| Compound | Space group | Functional | Result |
|---|---|---|---|
| HfTaFe₄ | #164 | MACE-MPA-0 (machine-learned potential) | cell volume V 165.0 Å³; number of atoms in the cell 12 |
| Ba₆AuP | #163 | r2SCAN | unit-cell volume 852.6 Å³; number of formula units Z 2 |
| CsHgBr₃ | #152 | r2SCAN+rVV10 | volume of the conventional unit cell 538.8 Å³; number of formula units Z 3 |
| alpha-SnO | P4/nmm | rev-vdW-DF2 | cell volume V (Z = 2) 71.66 Å³ |
| Hf₂SnGeO₈ | #71 | PBE | unit-cell volume 287.0 Å³; number of atoms in the cell 24 |
| FeSi | Pm-3m | PBEsol | volume of the conventional unit cell 20.38 Å³; number of atoms in the cell 2; volume per atom 10.19 Å³ |
| Sc4BSe3 | Cmmm | r2SCAN | unit-cell volume (16 atoms) 306.4 Å³; volume per atom 19.15 Å³ |
| AgCd2GaSe4 | I-42m | MACE-MPA-0 (machine-learned potential) | conventional cell volume (16 atoms) 448.4 Å³ |